DFT results

monoclinic ordered Cs1.5K0.5AuAs [Pm] by r²SCAN+rVV10 -> formation enthalpy -0.60 eV per atom
monoclinic C8H4N2 [P2_1/c] by PET-MAD-S 1.6 (machine-learned potential) (remark: doubtful: it includes the strain energy of another functional's geometry) -> formation enthalpy 0.12 eV per atom
monoclinic C12H6N4 [P2_1/c] by r²SCAN+rVV10 -> formation enthalpy 0.15 eV per atom
monoclinic TlSnBrF2 [P2_1/m] by r²SCAN+rVV10 -> formation enthalpy -1.82 eV per atom
Ru2AgP3 [Cmc21] by r²SCAN+rVV10 -> formation enthalpy -0.49 eV per atom
rhombohedral Ba4Zn2Ga [R-3m] by r2SCAN meta-GGA -> formation enthalpy -0.20 eV per atom
monoclinic Cs3CeY2Se6 [C2/m] by r²SCAN+rVV10 -> formation enthalpy -2.04 eV per atom
tetragonal LaRhBN [P4/nmm] by r2SCAN meta-GGA -> formation enthalpy -1.28 eV per atom